Formula; Space group; Method; E(VB) − E(VB−1) [eV]
monoclinic Rb₂NaGaO₃; C2/m; r²SCAN; 0.04
orthorhombic HoAcO₃; Pnma; r²SCAN; 0.00